Computed values

Q: What does r2SCAN+rVV10 give for TaSe3 (space group P21/m) (at 300 K) (remark: metallic, and in good metals electrons carry most of the heat; the lattice part leaves out scattering by electrons, so may be too high)?
A: The κ_lat (a axis) is 2.8 W/m-K, the κL along b is 13 W/m-K and the κ_lat (c axis) is 2.6 W/m-K.

Q: What does r2SCAN+rVV10 give for the HfO2(111) [Fm-3m]/Be2C(111) [Fm-3m] interface?
A: The ideal work of separation (W_sep) is 0.67 J/m², the minimum interfacial distance is 1.74 Å and the dipole-induced potential shift at the interface is -0.01 eV.